Simulation summary

Compound  Symmetry  Theory  Ta local moment [μB]
Ta2Mn21C6  Fmm2  DFT-r2SCAN  -0.49